Simulation summary

- P4̄3n Ag₃PO₄(110)/F4̄3m SiC(110) stack: r2SCAN+rVV10 with HSE06 band edges E_v(Ag₃PO₄) - E_v(SiC) -0.52 eV, E_c(Ag₃PO₄) - E_c(SiC) -0.98 eV
- HgPb₃STe₃ [No. 38]: PBEsol incompressibility 33 GPa
- C7H7NO6Sr [P-1], N vacancy: HSE06 donor ionization energy (+1/0) 4.36 eV, acceptor ionization energy (0/-1) 2.89 eV, (0/-1) CTL below the CBM 1.87 eV
- calcium borophosphate (CaBPO₅) [No. 152]: r²SCAN abs(C_Q) for B 0.891 MHz, highest NQR transition frequency for B 0.514 MHz, principal component of the electric field gradient at the phosphorus site 5.13 ×10²¹ V/m², (V_xx − V_yy)/V_zz at the P site 0.91
- CdBi₄S₇ [No. 8]: r2SCAN+rVV10 shifted to the HSE06 gap refractive index n (λ → ∞) 3.36, ε_∞ 11.3, refractive index n (λ = 589 nm) 4.18, optical anisotropy Δn in the long-wavelength limit 0.336, birefringence (λ = 589 nm) 0.717, threshold energy for direct absorption of 1 per micrometer 2.00 eV
- Ta4CrRu3 [P4/mmm]: r²SCAN density of states at the Fermi energy 0.73 per eV per atom
- Au₂ZrSc [No. 123]: r²SCAN net magnetization 0.20 μB per atom
- L12-ordered Pt₃Cr, Cu substituting for Cr (Cu(Cr)), 1 in 8: PBEsol (remark: doubtful) net magnetic moment of the simulation cell (spin only) 17.23 μ_B